First-principles data

* rhombohedral barium bismuthate, under uniaxial strain of -1.6% in the [0001] direction: r2SCAN meta-GGA lowest zone-center optical phonon frequency (negative if imaginary) 32.27 cm⁻¹
* AlGa<sub>3</sub>NAs<sub>3</sub> (#6): MACE-MPA-0 (machine-learned potential) lowest zone-center optical phonon frequency (negative if imaginary) 66.26 cm⁻¹